First-principles data

ordered MgSn0.5Ge0.5N2 (#7) by GGA-PBE → unit-cell volume (16 atoms) 210.8 Å³
tetrataenite (FeNi) by MACE-MPA-0 (machine-learned potential) → unit-cell volume (2 atoms) 22.76 Å³, volume per atom 11.38 Å³
Zn4Ni2ScY5 (#12) by HSE → unit-cell volume (Z = 2) 505.0 Å³
InZrHf2C (#123) by r²SCAN → unit-cell volume 92.51 Å³, number of formula units Z 1, volume per atom 18.50 Å³
FeRbF5 (#8) by r²SCAN+U → unit-cell volume 247.7 Å³, number of formula units Z 2
CrB-type tungsten monoboride by PET-OMat-S (machine-learned potential) → unit-cell volume (Z = 4) 84.03 Å³, volume per atom 10.50 Å³
NiCo4Rh (#156) by LDA → unit-cell volume (6 atoms) 64.68 Å³, volume per atom 10.78 Å³
CrRaS2 (#129) by r²SCAN → unit-cell volume 203.8 Å³, number of atoms in the cell 8
Co2Fe2ScB4 (#105) by GGA-PBE → unit-cell volume (Z = 2) 167.6 Å³
C8H8O2Te2 (#2) by r²SCAN+D3(BJ) → unit-cell volume (20 atoms) 230.7 Å³
Ru3Nb2Ti3 (#65) by PET-OMat-S (machine-learned potential) → unit-cell volume (16 atoms) 251.0 Å³
Ag2Co7Sn3 (P3m1) by MACE-MPA-0 (machine-learned potential) → unit-cell volume (12 atoms) 175.3 Å³, volume per atom 14.61 Å³
NiCoRuSi6 (#156) by MACE-MPA-0 (machine-learned potential) → unit-cell volume 124.3 Å³, number of formula units Z 1, volume per atom 13.82 Å³
Al3S4 (Cmmm) by r²SCAN → unit-cell volume (Z = 2) 245.4 Å³
diantimony tritelluride (#62) by r²SCAN+rVV10 → unit-cell volume 690.8 Å³, number of atoms in the cell 20, volume per atom 34.54 Å³
SrBa2S3 (#71) by PET-OMAD-S (machine-learned potential) → unit-cell volume 361.8 Å³, number of atoms in the cell 12
FrKI2 (R-3m) by AM05 → unit-cell volume (hexagonal axes, Z = 3) 645.2 Å³, volume per atom 53.77 Å³
YZn3 (#221) by HSE → unit-cell volume 78.73 Å³, number of formula units Z 1
NiPtGe2Si2 (#166) by r²SCAN → unit-cell volume (hexagonal axes) 282.6 Å³, number of formula units Z 3, volume per atom 15.70 Å³
IrLaP (#109) by r²SCAN → unit-cell volume 247.7 Å³, number of formula units Z 4
MoSbO4 (I41md) by r²SCAN+U → unit-cell volume (Z = 4) 288.0 Å³, volume per atom 12.00 Å³
Mo3Ta4Nb2 (#164) by SevenNet-0 (machine-learned potential) → unit-cell volume (Z = 1) 156.2 Å³
W2ZrO7 (#7) by r²SCAN+rVV10 → unit-cell volume 920.0 Å³, number of formula units Z 8
V3LaO6 (#86) by r²SCAN+U → unit-cell volume (Z = 4) 447.6 Å³
SnWTa2Se8 (#156) by optB88-vdW → unit-cell volume (Z = 1) 282.3 Å³
CsLiAg2Te2 (P-3m1) by HSE → unit-cell volume 178.5 Å³, number of formula units Z 1, volume per atom 29.74 Å³
BeLi16Cl18 (#21) by r²SCAN → unit-cell volume (70 atoms) 1441 Å³, volume per atom 20.59 Å³
FeMoB2 (#109) by SevenNet-0 (machine-learned potential) → unit-cell volume (Z = 4) 151.1 Å³
MoWN (#160) by GGA-PBEsol → unit-cell volume (hexagonal axes) 106.5 Å³, number of atoms in the cell 9, volume per atom 11.83 Å³
half-Heusler NiScSb by GGA-PBE → unit-cell volume (Z = 4) 229.2 Å³
InCaICl2 (#36) by GGA-PBEsol → unit-cell volume (Z = 4) 618.5 Å³
Cr6O (#162) by PET-OMAD-S (machine-learned potential) → unit-cell volume (7 atoms) 74.45 Å³, volume per atom 10.64 Å³